formula, space group, method, imaginary part of the dielectric constant due to interband transitions at 0.5 eV, imaginary part of the dielectric constant due to interband transitions at 0.75 eV, imaginary part of the dielectric constant due to interband transitions at 1 eV, imaginary part of the dielectric constant due to interband transitions at 1.25 eV, imaginary part of the dielectric constant due to interband transitions at 1.5 eV, imaginary part of the dielectric constant due to interband transitions at 2 eV
Sc₂IrPtIn₄, "Amm2, no. 38", r²SCAN, 42, 30, 25, 21, 24, 24